Simulation summary

- ordered In0.5Ga0.5S in R3m, No. 160: PBE+D3(BJ) cell volume (hexagonal axes) 284.0 Å³, number of atoms in the cell 12
- AgGaO2 in Pna21: r²SCAN cell volume (Z = 4) 219.1 Å³
- kaliochalcite (KH3Cu2S2O10): GGA-PBEsol cell volume 376.6 Å³, number of formula units Z 2
- InAl2NSb2 in Cm: HSE06 cell volume 276.4 Å³, number of atoms in the cell 12, volume per atom 23.03 Å³
- BaRhGa in P4/nmm: MACE-MPA-0 (machine-learned potential) (remark: doubtful: it relaxed to a cell whose proportions differ from the given one's by over 8%) cell volume (Z = 2) 176.0 Å³
- TaFeIrNi in Pmmm: r²SCAN cell volume 53.33 Å³, number of formula units Z 1
- WV2CN2 in I4/mmm, No. 139: GGA-PBEsol cell volume (Z = 2) 109.7 Å³
- Mg3I5Cl in P31m, No. 157: r2SCAN+D3(BJ) cell volume 294.9 Å³, number of formula units Z 1, volume per atom 32.77 Å³
- B2 caesium hydride: r²SCAN cell volume 55.48 Å³, number of formula units Z 1
- Ni3AuGa2 in P4/mmm: r²SCAN cell volume (6 atoms) 75.42 Å³
- ordered Zr0.5Ti0.5O2 in Pmmn, No. 59: SevenNet-0 (machine-learned potential) cell volume 131.0 Å³, number of atoms in the cell 12, volume per atom 10.91 Å³
- Ca2ScVO6 in I4/m, No. 87: GGA-PBE cell volume (Z = 2) 234.1 Å³
- Cu2InScO4 in P-3m1, No. 164: GGA-PBE cell volume 110.2 Å³, number of formula units Z 1, volume per atom 13.78 Å³
- TiRhCu in I4mm: r2SCAN+rVV10 cell volume 81.68 Å³, number of atoms in the cell 6
- Zr2Pt2GeSi in R3m, No. 160: r²SCAN cell volume (hexagonal axes) 346.9 Å³, number of formula units Z 3, volume per atom 19.27 Å³
- Li2MnCr2F10 in P42nm, No. 102: r2SCAN+U cell volume (Z = 2) 333.3 Å³